NiCu3 (space group I4/mmm, No. 139); r²SCAN; bulk modulus K: 180 GPa
ordered In0.25Ga0.75Se (space group P6_3mc, No. 186); r2SCAN+rVV10; average In vibrational frequency ωav: 127 cm^-1; average Ga vibrational frequency ωav: 169 cm^-1; average Se vibrational frequency ωav: 149 cm^-1
Ag2SiS3 (space group Cc, No. 9); r²SCAN; longitudinal piezoelectric e constant maximised over direction: 0.41 C m⁻²; largest longitudinal piezoelectric modulus d: 13.3 pC/N; maximum shear piezoelectric response d_shear: 31.8 pC/N; largest longitudinal open-circuit electric field per unit uniaxial stress: 149 mV m/N; largest squared thickness coupling factor: 2.6 %; k²_max (thickness-shear mode): 11.5 %
Ta6PdPt (space group Pm-3), +1.6% uniaxial strain along [111]; TPSS; density of states within about 0.2 eV of the Fermi energy: 1.063 states/eV per atom
MgFe2PdO6 (space group R3, No. 146); PBEsol+DMFT at 600 K with no U on the anions; E(α = 5 μm⁻¹) in DMFT (insulator): 0.8 eV; optical absorption coefficient α at λ = 633 nm (DMFT): 13.2 per μm; reflectance at a wavelength of 633 nm from dynamical mean-field theory: 15 %; energy gap of the paramagnetic state in the DFT+DMFT calculation of optical properties: 0.7 eV; DMFT solar absorptance of a 200 nm film: 89 %
Ru3Co2Al5 (space group R-3m, No. 166); PBEsol+DMFT; largest lasting magnetic moment of any d shell in the paramagnetic regime: 0.186 Bohr magnetons; instantaneous d-shell moment (maximum over sites): 1.354 Bohr magnetons; ratio of the quasiparticle effective mass to the band mass: 1.293
NaTmS2 (space group R-3m, No. 166), p-type carriers; HSE; peak thermoelectric power factor per relaxation time at room temperature for a thermopower magnitude of 100 μV/K or more: 14 ×10¹⁰ W/(m K² s)
tetragonal SrTiO3, fluorine replacing oxygen; HSE (remark: sensitive to the host's soft mode; the perfect host can distort, which the reference lacks); μ_spin(q = +1): 0 Bohr magnetons